First-principles data

sodium lanthanum tantalum sulfide NaLa2TaS6 (P21/c) / r2SCAN / conventional cell volume 461.2 Å³ / number of atoms in the cell 20